Calculated properties

crystal & symmetry & system & functional & remark & result \\
\hline
Ga3AlN4 & P-43m & Ga on Al's site, in the growth that favours it most & r2SCAN with HSE06 band edges & - & formation energy with Fermi level at valence band top (charge 0) 0.04 eV \\
AgScP$_2$Se$_6$ & No. 163 & I$_{\mathrm{Se}}$, at the chemical potential limit most favorable to the defect & r2SCAN+rVV10 with HSE06 band edges & further charges may be stable & formation energy with Fermi level at valence band top (charge +1) 0.84 eV; formation energy with Fermi level at valence band top (charge 0) 2.03 eV; formation energy with Fermi level at valence band top (charge -1) 3.07 eV \\
beta-dipotassium carbonate & - & H$_{\mathrm{i}}$, at the chemical potential limit most favorable to the defect & r2SCAN with HSE06 band edges & - & formation energy with Fermi level at valence band top (charge +1) -1.33 eV; formation energy with Fermi level at valence band top (charge -1) 5.53 eV \\
AgIn$_2$SbTe$_2$ & No. 36 & Sn$_{\mathrm{In}}$, at the chemical potential limit most favorable to the defect & r2SCAN+rVV10 with HSE06 band edges & - & formation energy with Fermi level at valence band top (charge +1) 0.49 eV; formation energy with Fermi level at valence band top (charge 0) 0.75 eV; formation energy with Fermi level at valence band top (charge -1) 1.06 eV \\
K2NiF4-type strontium orthostannate & No. 139 & Al$_{\mathrm{Sn}}$, at the chemical potential limit most favorable to the defect & r2SCAN with HSE06 band edges & further charges may be stable & formation energy with Fermi level at valence band top (charge -1) 2.13 eV \\
CaIn2O4 & Fd-3m & Pm on Ca's site, in the growth that favours it most & r2SCAN with HSE06 band edges & further charges may be stable & formation energy with Fermi level at valence band top (charge +1) -2.72 eV \\
Ba$_2$BiInSe$_5$ & No. 36 & Bi$_{\mathrm{Ba}}$, 4a site, fractional coordinates 0, 0.11, 0, growth limit where the defect forms most readily & r2SCAN+rVV10 with HSE06 band edges & further charges may be stable & formation energy with Fermi level at valence band top (charge +1) -0.72 eV; formation energy with Fermi level at valence band top (charge 0) 1.05 eV \\
Ba2MgGe2O7 & P-421m & N on O's site, site 2c at 0 0.5 0.84, in the growth that favours it most & r2SCAN with HSE06 band edges & - & formation energy with Fermi level at valence band top (charge +1) 1.94 eV; formation energy with Fermi level at valence band top (charge 0) 2.83 eV; formation energy with Fermi level at valence band top (charge -1) 5.34 eV \\